First-principles data

Within r2SCAN, SrPt2O4 (space group P-1) is found to have a states at Fermi level with spin-orbit coupling of 0.26 per eV per atom.
Within r2SCAN, Ca2MgAu9Zn2 (space group C222) is found to have a states at Fermi level with spin-orbit coupling of 0.27 per eV per atom.
Sc3Au9Zn2 (space group Immm) was studied in r2SCAN, where its states at Fermi level with spin-orbit coupling equals 0.45 per eV per atom.
Within r2SCAN, La2Rh3PdSn2 (space group P3m1) is found to have a states at Fermi level with spin-orbit coupling of 0.51 per eV per atom.
Pd5AuIn3 (space group P63/mcm) was studied in r2SCAN, where its states at Fermi level with spin-orbit coupling equals 0.34 per eV per atom.
Within r2SCAN+rVV10, NiVTe4 (space group P2/m) is found to have a states at Fermi level with spin-orbit coupling of 0.37 per eV per atom.
Ti4Ir5Al (space group P4/mmm) was studied in r2SCAN, where its states at Fermi level with spin-orbit coupling equals 1.05 per eV per atom and its cohesive energy with spin-orbit coupling equals 6.30 eV/atom.
NbPt8Ga2 (space group C2/m) was studied in r2SCAN, where its states at Fermi level with spin-orbit coupling equals 0.70 per eV per atom.